Compound & Symmetry & System & Method & Remark & Result \\
\hline
K$_{3}$Ir$_{2}$O$_{6}$ & #148 & - & r2SCAN meta-GGA & - & nearest neighbours (Ir–O) 1.99 Å; nearest neighbours (K–O) 2.63 Å \\
La2RhGa & P21/m & - & r2SCAN meta-GGA & - & elastic constant (C44) 7.2 GPa; elastic constant (C55) 19.8 GPa; elastic constant (C66) 9.6 GPa; elastic constant (C15) 10.0 GPa; elastic constant (C25) 5.5 GPa; elastic constant (C35) 4.4 GPa \\
CdY$_{3}$N & #47 & - & GGA-PBEsol & - & lowest optical phonon at the zone centre (negative if imaginary) 63.37 cm⁻¹ \\
a-La$_{0.9}$Si$_{0.1}$O$_{1.55}$/Si interface & - & - & dielectric-dependent PBE0 & a learned potential made the glass; this method failed its lab check & calculated insulator gap 5.441 eV \\
α-gadolinium metaborate & - & - & r2SCAN meta-GGA & - & bulk modulus 133 GPa \\
4H-silicon carbide & #186 & C$_{\mathrm{i}}$–P$_{\mathrm{C}}$ complex & HSE06 hybrid DFT & P_C–C_i(+3) has rearranged away from the named sites; shallow levels aren't counted & highest stable charge 3 e \\
Cu3In2 & P-3m1 & - & SevenNet-0 (machine-learned potential) & without LO-TO splitting & top optical phonon 192 cm-1 \\
non-crystalline AlO (atomic ratio Al:O = 40:60) & - & Cl$_{\mathrm{O}}$ defect, site-averaged & HSE06 hybrid DFT & this method missed its lab check; a learned potential made the glass; only 2 of 6 sites gave a value & vertical level above valence band (charge 0 to +1) 2.32 eV; vertical level below conduction band (charge 0 to +1) 3.06 eV \\
zincospiroffite (Zn$_{2}$Te$_{3}$O$_{8}$) & - & F$_{\mathrm{O}}$ defect, 8f site at (0.2, 0.39, 0.19) & r2SCAN with HSE06 band edges & - & transition level above valence band (+1/-1) 3.16 eV; transition level below conduction band (+1/-1) 1.60 eV \\
Cs$_{2}$Pb$_{2}$IBr$_{5}$ & #8 & - & GGA-PBEsol & - & shear modulus (Hill average) 6.56 GPa; Young's modulus (Hill average) 17.41 GPa; highest zone-centre vibration of the computed cell 141.4 cm⁻¹; energy of mixing from CsPbI3 and CsPbBr3 in the Cmcm structure 2.232 meV/atom; Poisson's ratio (Hill average) 0.326; longitudinal speed of sound in a polycrystal 2.214 km/s \\
iron vanadate & #63 & - & r2SCAN+U & - & vibrational free energy (50 K) 75 meV/atom; vibrational free energy (100 K) 74 meV/atom; vibrational free energy (200 K) 66 meV/atom; vibrational free energy (298 K) 52 meV/atom; vibrational free energy (600 K) -27 meV/atom; vibrational free energy (1000 K) -186 meV/atom \\
HfCo3Si2 & C2/m & - & r2SCAN meta-GGA & - & largest atomic moment 0.90 μB; magnetisation 0.00 T; size of the spin polarisation at Fermi level 0.00 %; lead of parallel spins over the best other order -7 meV per magnetic atom \\